First-principles data

At the r2SCAN+rVV10 level, Bi2Sn2S5 (space group P-3m1) shows a unit cell volume (Z = 1) of 227.9 Å³ and a volume per atom of 25.32 Å³.

According to MACE-MPA-0 (machine-learned potential), Ba2SrZn (space group P4mm) has a unit cell volume (Z = 1) of 183.2 Å³.

According to rev-vdW-DF2, NaInSe2 (space group R-3m) has a unit cell volume (hexagonal axes) of 291.1 Å³ and a number of atoms in the cell of 12.

At the r2SCAN+D3(BJ)-ATM level, SrInAlS4 (space group P4/nbm) shows a unit cell volume (Z = 2) of 351.4 Å³.

At the revPBE level, CuCl (space group Fm-3m) shows a unit cell volume of 142.0 Å³ and a number of formula units Z of 4.

At the r2SCAN+rVV10 level, Sr3PbSe2S2 (space group P4/mmm) shows a unit cell volume of 228.2 Å³, a number of atoms in the cell of 8 and a volume per atom of 28.53 Å³.

At the DFT-r2SCAN level, SnTiO4 (space group Pmmm) shows a unit cell volume (Z = 2) of 135.3 Å³.

According to r2SCAN+rVV10, C18H16N2S3 (space group C2/c) has a unit cell volume (Z = 4) of 1565 Å³ and a volume per atom of 10.03 Å³.

According to DFT-r2SCAN, YInTiO5 (space group C2/c) has a unit cell volume (128 atoms) of 1581 Å³.

According to BEEF-vdW, Ba2Au3Pb (space group Pmm2) has a unit cell volume (6 atoms) of 190.0 Å³.

At the r2SCAN+rVV10 level, Cs2CuMnI2Cl4 (space group Fmmm) shows a unit cell volume of 1217 Å³, a number of atoms in the cell of 40 and a volume per atom of 30.42 Å³.

According to DFT-r2SCAN, TaWRu4Rh2 (space group C2/m) has a unit cell volume of 228.1 Å³, a number of formula units Z of 2 and a volume per atom of 14.26 Å³.